Computed values

Compound; Symmetry; Functional; Result
manganese titanium telluride (MnTi4Te8); No. 166; r2SCAN+rVV10; "unit-cell volume (hexagonal axes) 1053 Å³; number of atoms in the cell 39"
Cs2GeO12W3; No. 5; DFT-r2SCAN; "cell volume V 529.6 Å³; number of atoms in the cell 36; volume per atom 14.71 Å³"
lead bismuth telluride (Pb3Bi2Te6); No. 166; r2SCAN+rVV10; unit cell volume (hexagonal axes, Z = 3) 1144 Å³
beta-N4Sn3; -; MACE-MPA-0 (machine-learned potential); "cell volume 239.0 Å³; number of formula units Z 2"
C15b Ni5Zr; -; DFT-r2SCAN; unit-cell volume (Z = 4) 293.7 Å³
gallium tantalum oxide (GaTaO4); No. 12; PET-OMat-S (machine-learned potential); cell volume (Z = 4) 309.4 Å³
barium bismuth niobium oxide (Ba2BiNbO6); No. 38; DFT-PBEsol; "unit cell volume 332.8 Å³; number of formula units Z 2"
In2SSeTe; No. 8; DFT (LDA); "unit cell volume 289.6 Å³; number of formula units Z 2"
strontium ruthenium selenide (SrRuSe3); No. 221; DFT-PBE; unit-cell volume (Z = 1) 123.5 Å³
KScO2; P63/mmc; DFT-HSE06; "cell volume 110.0 Å³; number of atoms in the cell 8"
Br6CsGeSc; No. 149; MS2; "unit cell volume 354.9 Å³; number of atoms in the cell 9; volume per atom 39.43 Å³"
Be-Ti compound BeTi; No. 221; PET-OMAD-S (machine-learned potential); "unit cell volume 24.56 Å³; number of atoms in the cell 2"